First-principles data

Crystal, Symmetry, Theory, Result
AlRbSi3O8, "P-1, No. 2", DFT-r2SCAN, volume of the conventional unit cell 375.4 Å³; number of atoms in the cell 26
InGa4P3As2, "Cm, No. 8", GFN1-xTB (tight binding), volume of the conventional unit cell 466.9 Å³; number of formula units Z 2
barium cadmium bismuth hydride (BaCdBiH), "P4/nmm, No. 129", DFT-PBEsol, cell volume (8 atoms) 200.2 Å³; volume per atom 25.03 Å³
HfP2 (hafnium diphosphide), "I4/mcm, No. 140", DFT-r2SCAN, volume of the conventional unit cell (12 atoms) 204.5 Å³; volume per atom 17.04 Å³
MoWGeSi3, "Amm2, No. 38", PET-OMat-S (machine-learned potential), unit-cell volume 168.5 Å³; number of formula units Z 2
intermetallic Mn4NiAl5, "P4/mmm, No. 123", PET-OMat-S (machine-learned potential), cell volume 130.1 Å³; number of atoms in the cell 10
lutetium copper oxide (Lu2CuO4), "Cmce, No. 64", MACE-MPA-0 (machine-learned potential), volume of the conventional unit cell 334.3 Å³; number of formula units Z 4
titanium molybdenum nitride (TiMoN2), "Pmmn, No. 59", DFT-PBEsol, volume of the unit cell 75.76 Å³; number of atoms in the cell 8
K2ZrTaN6, I4/mmm, PET-MAD-S 1.6 (machine-learned potential), unit cell volume 298.1 Å³; number of formula units Z 2; volume per atom 14.91 Å³
strontium zinc oxide (Sr2Zn3O5), "Immm, No. 71", MACE-MPA-0 (machine-learned potential), unit-cell volume 267.6 Å³; number of formula units Z 2
BiSb3Zr4O14, "R-3m, No. 166", DFT-PBE, "unit cell volume (hexagonal axes, 66 atoms) 920.0 Å³"
cesium gallium telluride (CsGaTe2), "C2/c, No. 15", r²SCANh, cell volume V 671.5 Å³; number of atoms in the cell 16
TiO (titanium(II) oxide), "P1, No. 1", r²SCAN+U, cell volume (Z = 7) 154.8 Å³
NbAsO4, "C2/c, No. 15", DFT-r2SCAN, volume of the unit cell (Z = 4) 316.6 Å³
intermetallic WMoRu6, "P-6m2, No. 187", DFT-PBEsol, conventional cell volume 110.6 Å³; number of atoms in the cell 8
violarite (FeNi2S4), Fd-3m, DFT-PBE, volume of the unit cell (56 atoms) 833.9 Å³